Simulation summary

[r2SCAN meta-GGA] RbInAs2O7 (P-1): energy above the convex hull = 0.0 meV atom⁻¹, cohesive energy (E_coh) = 4.28 eV atom⁻¹, mass density = 4.42 g/cc [measured: density = 4.47 g/cm³ (triclinic, single crystal, calculated from unit cell, X-ray)]
[r2SCAN meta-GGA] KCoTiSe3 (#11): energy above the convex hull = 0.0 meV atom⁻¹, cohesive energy (E_coh) = 4.09 eV atom⁻¹, mass density = 4.53 g/cc
[r2SCAN meta-GGA] ScAlCO (#186): energy above the convex hull = 0.0 meV atom⁻¹, cohesive energy (E_coh) = 6.45 eV atom⁻¹, mass density = 3.58 g/cc
[r2SCAN+U] FeIn2O4 (#141): energy above the convex hull = 36 meV atom⁻¹, mass density = 6.38 g/cc
[r2SCAN+rVV10] K3Tl3HgBr8 (#166): energy above the convex hull = 49 meV atom⁻¹, cohesive energy (E_coh) = 2.74 eV atom⁻¹, mass density = 4.70 g/cc, ΔEf with SOC = -1.210 eV atom⁻¹
[r2SCAN meta-GGA] NaBi2IrO6 (#14): energy above the convex hull = 0.0 meV atom⁻¹, cohesive energy (E_coh) = 4.25 eV atom⁻¹, mass density = 8.88 g/cc, ΔEf with SOC = -1.194 eV atom⁻¹
[r2SCAN+rVV10] C6H11N2O4P (#2): energy above the convex hull = 125 meV atom⁻¹, cohesive energy (E_coh) = 4.65 eV atom⁻¹, mass density = 1.60 g/cc
[r2SCAN+U] BiCoSeO6 (#163): energy above the convex hull = 38 meV atom⁻¹, mass density = 7.06 g/cc, ΔEf with SOC = -1.025 eV atom⁻¹
[r2SCAN+U+rVV10] Sn2VF6 (#12): energy above the convex hull = 105 meV atom⁻¹, mass density = 5.08 g/cc, ΔEf with SOC = -2.518 eV atom⁻¹
[r2SCAN+U] Fr4PuO5 (#79): energy above the convex hull = 8 meV atom⁻¹, mass density = 7.79 g/cc
[r2SCAN meta-GGA] KAl2O2(PO4) (#15): energy above the convex hull = 52 meV atom⁻¹, cohesive energy (E_coh) = 5.71 eV atom⁻¹, mass density = 2.91 g/cc
[r2SCAN+rVV10] rubidium tetrabromopalladate (Rb2PdBr4) (#123): energy above the convex hull = 0.0 meV atom⁻¹, cohesive energy (E_coh) = 3.05 eV atom⁻¹, mass density = 3.94 g/cc
[r2SCAN+rVV10] C16H12F4N2 (#14): energy above the convex hull = 349 meV atom⁻¹, cohesive energy (E_coh) = 5.07 eV atom⁻¹, mass density = 1.58 g/cc
[r2SCAN meta-GGA] BaCeCrN4 (#11): energy above the convex hull = 8 meV atom⁻¹, cohesive energy (E_coh) = 5.22 eV atom⁻¹, mass density = 5.54 g/cc
[r2SCAN+rVV10] LaAg3Se3 (#148): energy above the convex hull = 34 meV atom⁻¹, cohesive energy (E_coh) = 4.02 eV atom⁻¹, mass density = 6.75 g/cc
[r2SCAN+rVV10] Cs2NaPmCl6 (#225) (remark: 4f levels left out): energy above the convex hull = 0.0 meV atom⁻¹, mass density = 3.43 g/cc